{"compound": "CdHg3S4", "space_group": "Amm2", "method": "HSE06 hybrid DFT", "total-energy difference E − E(ordered I-42m) [meV per atom]": -0.389}
{"compound": "TlHg2LiTe4", "space_group": "Ama2", "method": "GGA-PBEsol", "total-energy difference E − E(ordered I-42m) [meV per atom]": 0.335}
{"compound": "Li2MgSiS4", "space_group": "C2", "method": "RPA@r2SCAN", "remark": "doubtful: it includes the strain energy of another functional's geometry", "total-energy difference E − E(ordered I-42m) [meV per atom]": -8.519}